Task: estimate the r²SCAN result for Ga2Cu2TeS3 [C2].
Answer: vibrational free energy at 50 K 35 meV per atom, vibrational free energy at 100 K 31 meV per atom, vibrational free energy at 200 K 12 meV per atom, vibrational free energy at 298 K -16 meV per atom, vibrational free energy at 600 K -146 meV per atom and vibrational free energy at 1000 K -377 meV per atom